Simulation summary

Within DFT (PBEsol), NiAu6In2 (space group C2/m) is found to have a formation energy of -0.10 eV/atom.
Fe5 Sc1 Ta4 (space group P4/mmm, #123) was studied in MS-B86bl, where its formation energy equals -0.20 eV/atom.
Within DFT (r2SCAN), C4 Hf3 Ti1 (space group Pm-3m, #221) is found to have a formation energy of -1.01 eV/atom.
Within PET-OMAD-S (machine-learned potential), As3 Ga2 In2 P1 (space group F-43m, #216) is found to have a formation energy of -0.23 eV/atom.
BaVO2(SeO3)F (space group Pbca) was studied in DFT (r2SCAN), where its formation energy equals -2.39 eV/atom.
Within DFT (r2SCAN), O12 Pu1 Tl6 (space group R-3, #148) is found to have a formation energy of -1.15 eV/atom.
Within DFT (r2SCAN), Rh5Sn2Ge (space group Pbam) is found to have a formation energy of -0.44 eV/atom.
Within WC, Ge1 Ta1 Y1 (space group P4/nmm, #129) (remark: doubtful: it includes the strain energy of another functional's geometry) is found to have a formation energy of -0.65 eV/atom.
Within DFT (r2SCAN), Mg3Zr2TiN6 (space group C2/m) is found to have a formation energy of -1.56 eV/atom.
BaAgBiSeS2 (space group Pm) was studied in SCAN+rVV10 (remark: doubtful: it includes the strain energy of another functional's geometry), where its formation energy equals -0.99 eV/atom.
Within DFT (r2SCAN), Bi2 O6 Sc1 (space group P321, #150) is found to have a formation energy of -1.73 eV/atom.
Within DFT (r2SCAN), Fe1 Ni3 (space group C2/m, #12) is found to have a formation energy of -0.05 eV/atom.